First-principles data

We ran r²SCAN on ZnMoO4 [Fd-3m] and found that its volume of the conventional unit cell is 628.8 Å³, its number of formula units Z is 8 and its volume per atom is 13.10 Å³. When half-Heusler DyNiSb is calculated with r²SCAN+D4, the unit cell volume is 248.8 Å³ and the number of atoms in the cell is 12. We ran GGA-PBE on IrPt₃Ge₂Si₂ [Pm] and found that its unit cell volume (8 atoms) is 126.4 Å³ and its volume per atom is 15.80 Å³. When PdAuAl₂ [P3̄m1] is calculated with LAK, the conventional cell volume (4 atoms) is 72.15 Å³ and the volume per atom is 18.04 Å³. When ZnV₃O₈ [Iba2] is calculated with r²SCAN, the unit cell volume is 1179 Å³ and the number of atoms in the cell is 96. We ran r²SCAN on NbFeCoIr [Pmmm] and found that its unit cell volume is 53.88 Å³ and its number of atoms in the cell is 4. We ran r²SCAN on La₃YNi₄O₁₀ [Pm] and found that its volume of the unit cell (18 atoms) is 228.8 Å³. When CuGaSi [P4/nmm] is calculated with GGA-PBE, the cell volume V (6 atoms) is 97.74 Å³ and the volume per atom is 16.29 Å³. We ran r²SCAN on LiCuGe [I4₁/amd] and found that its cell volume is 680.2 Å³ and its number of atoms in the cell is 48. When YPdGe2 [R-3m] is calculated with GGA-PBEsol, the volume of the conventional unit cell (hexagonal axes) is 224.3 Å³, the number of formula units Z is 3 and the volume per atom is 18.69 Å³. We ran r²SCAN+rVV10 on GaAlSb2 [R3m] and found that its unit-cell volume (hexagonal axes) is 346.3 Å³ and its number of formula units Z is 3. When Hf₅VAg₄ [Cmmm] is calculated with MACE-MPA-0 (machine-learned potential), the unit cell volume (20 atoms) is 385.3 Å³. We ran r²SCAN+rVV10 on Cs2Sn(NH2)6 [P-3] and found that its cell volume (Z = 1) is 227.0 Å³. We ran GGA-PBEsol on KNaFeF₄ [I4mm] and found that its volume of the conventional unit cell is 206.5 Å³ and its number of formula units Z is 2. We ran r²SCAN on Mn2MoN3 [P63/mmc] and found that its volume of the unit cell (12 atoms) is 117.1 Å³. When BaCdCu4O6 [C2/m] is calculated with MACE-MPA-0 (machine-learned potential), the unit cell volume is 331.7 Å³ and the number of atoms in the cell is 24. When FeCoPd2 [Fm-3m] is calculated with r²SCAN, the volume of the unit cell (16 atoms) is 217.0 Å³. When C₂₂H₂₄Te₄ [P1̄] is calculated with rVV10, the volume of the conventional unit cell is 1125 Å³, the number of formula units Z is 2 and the volume per atom is 11.25 Å³. When Cd₃BeO₄ [Pmn2₁] is calculated with HSE, the volume of the conventional unit cell is 210.7 Å³, the number of formula units Z is 2 and the volume per atom is 13.17 Å³. When FeCoSi4 [C2/m] is calculated with GGA-PBEsol, the unit cell volume (Z = 4) is 302.5 Å³. When bromine chloride [P4₁22] is calculated with r²SCAN+D4, the unit cell volume is 246.2 Å³, the number of atoms in the cell is 8 and the volume per atom is 30.77 Å³. When TlPu₂O₆ [P312] is calculated with r²SCAN+U, the conventional cell volume is 132.9 Å³ and the number of formula units Z is 1. We ran MS2 on BaSrAuSb [F4̄3m] and found that its cell volume V (Z = 4) is 517.3 Å³ and its volume per atom is 32.33 Å³. When CoPdGeSi [Pmm2] is calculated with PET-OMat-S (machine-learned potential), the unit cell volume (Z = 1) is 54.80 Å³. When tantalum phosphide [P6̄2m] is calculated with optB86b-vdW, the cell volume is 107.4 Å³ and the number of atoms in the cell is 6. We ran r²SCAN on ZrGa₂ [Cmcm] and found that its unit-cell volume is 431.3 Å³ and its number of atoms in the cell is 24. We ran r²SCAN on LiCuO [I4/mmm] and found that its unit cell volume (24 atoms) is 269.3 Å³ and its volume per atom is 11.22 Å³. We ran r²SCAN+rVV10 on MgHgGeS₄ [I4̄] and found that its cell volume (Z = 2) is 320.2 Å³ and its volume per atom is 22.87 Å³. We ran r²SCAN on Yb₃Ga₂Si₃O₁₂ [Ia3̄d] and found that its cell volume V (160 atoms) is 1755 Å³. When Hf2ZrPd4P4 [Pm] is calculated with r²SCAN, the cell volume V is 183.5 Å³ and the number of atoms in the cell is 11. When europium titanium oxide [Pm3̄m] is calculated with r²SCAN+rVV10, the cell volume V (Z = 1) is 58.80 Å³ and the volume per atom is 11.76 Å³. When MoCu3Zn2 [P4/mmm] is calculated with r²SCAN, the volume of the unit cell is 76.71 Å³ and the number of atoms in the cell is 6.